Crystal & Space group & Theory & Remark & Result \\
\hline
tetragonal BaCl$_{2}$F$_{8}$ & I-4 & DFT-r2SCAN & - & volume of the conventional unit cell (Z = 4) 693.0 Å³ \\
orthorhombic CoNiPtSi₆ & Imm2 & DFT (LDA) & - & unit cell volume (18 atoms) 243.6 Å³ \\
orthorhombic Ta$_{5}$Pd & Cmmm & MACE-MPA-0 (machine-learned potential) & - & volume of the unit cell (Z = 2) 212.9 Å³ \\
TaNbTeSe7 & P1 & SevenNet-0 (machine-learned potential) & - & volume of the unit cell (10 atoms) 253.5 Å³ \\
orthorhombic KScO$_{2}$ & Pna2$_{1}$ & DFT-r2SCAN & - & cell volume V 289.8 Å³; number of formula units Z 4 \\
tetragonal TiNbN$_{2}$ & P4/mmm & DFT-PBEsol & - & unit cell volume 39.81 Å³; number of atoms in the cell 4 \\
rhombohedral Al$_{2}$AsSb & R3m & PET-OMat-S+D3(BJ) (machine-learned potential) & - & volume of the unit cell (hexagonal axes, 12 atoms) 310.6 Å³ \\
hexagonal CsVF$_{3}$ & P6$_{3}$/mmc & DFT-r2SCAN & - & conventional cell volume 181.1 Å³; number of atoms in the cell 10 \\
orthorhombic Li$_{2}$Co(CO$_{3}$)$_{2}$ & Fdd2 & DFT-r2SCAN & - & cell volume 946.0 Å³; number of formula units Z 8 \\
Ni3Au3Sn2 & R-3m & DFT-PBEsol & - & conventional cell volume (hexagonal axes) 380.2 Å³; number of formula units Z 3 \\
rhombohedral Nb$_{3}$W$_{2}$ & R-3m & DFT (LDA) & - & unit cell volume (hexagonal axes, Z = 3) 243.6 Å³ \\
orthorhombic Ra$_{3}$SrTe$_{4}$ & Cmmm & PET-MAD-S 1.6 (machine-learned potential) & - & unit-cell volume (16 atoms) 726.2 Å³; volume per atom 45.39 Å³ \\
rhombohedral MgZnSe$_{2}$ & R3m & DFT-r2SCAN & - & volume of the conventional unit cell (hexagonal axes, 24 atoms) 587.0 Å³ \\
hexagonal Br₂ILi & P6₃/mmc & BEEF-vdW & - & unit-cell volume 263.3 Å³; number of formula units Z 2 \\
LaRhSe & P63/mmc & r²SCAN+rVV10 & - & unit-cell volume 127.7 Å³; number of atoms in the cell 6; volume per atom 21.28 Å³ \\
SnZn3Te4 & P-43m & DFT-r2SCAN & - & cell volume V 261.1 Å³; number of formula units Z 1 \\
tetragonal YScV$_{2}$Ge$_{2}$ & P4/nmm & DFT-r2SCAN & - & volume of the unit cell 229.7 Å³; number of atoms in the cell 12 \\
NiCoIn & P63/mmc & DFT-PBE & - & conventional cell volume 84.79 Å³; number of atoms in the cell 6 \\
rhombohedral BaPdH$_{6}$ & R-3m & DFT-r2SCAN & - & volume of the unit cell (hexagonal axes) 290.2 Å³; number of atoms in the cell 24 \\
monoclinic Sn$_{2}$ZnO$_{3}$ & C2/m & DFT-PBEsol & - & unit cell volume (24 atoms) 392.0 Å³ \\
tetragonal Ti$_{5}$WMn$_{4}$ & P4/mmm & MACE-MPA-0 (machine-learned potential) & - & conventional cell volume 138.2 Å³; number of formula units Z 1 \\
rhombohedral Tb$_{2}$SeS & R3m & DFT-r2SCAN & - & unit cell volume (hexagonal axes) 274.0 Å³; number of atoms in the cell 12; volume per atom 22.83 Å³ \\
triclinic (NO$_{2}$)$_{2}$Zr$_{4}$(NO$_{3}$)(PO$_{4}$)$_{2}$F$_{11}$ & P1 & DFT-r2SCAN & - & unit cell volume (35 atoms) 681.8 Å³ \\
cubic AgSrLaTeO$_{6}$ & F-43m & DFT-r2SCAN & - & conventional cell volume 569.2 Å³; number of atoms in the cell 40; volume per atom 14.23 Å³ \\
C54 titanium digermanide & - & DFT-r2SCAN & - & volume of the unit cell 379.5 Å³; number of formula units Z 8 \\
tetragonal WRuCu & I4mm & DFT-r2SCAN & - & unit-cell volume (Z = 2) 82.59 Å³ \\
orthorhombic SiGe$_{7}$ & Amm2 & Tersoff (force field) & - & unit cell volume (16 atoms) 356.4 Å³ \\
WMoRuCo & Pmmm & PET-OMat-S (machine-learned potential) & - & unit cell volume 56.00 Å³; number of formula units Z 1; volume per atom 14.00 Å³ \\
tetragonal Pu$_{2}$Ni$_{2}$Sn & P4/mbm & PET-OMat-S (machine-learned potential) & not the ground state & unit cell volume 197.3 Å³; number of atoms in the cell 10 \\
Mg2Ir3Zn3 & Amm2 & DFT-PBEsol & - & cell volume 235.5 Å³; number of atoms in the cell 16 \\
cubic TiTaW$_{4}$ & F-43m & DFT-r2SCAN & - & unit cell volume (Z = 4) 414.1 Å³ \\
tetragonal BaRu$_{2}$BiP & I4mm & PET-OMAD-S (machine-learned potential) & - & cell volume V 223.9 Å³; number of atoms in the cell 10 \\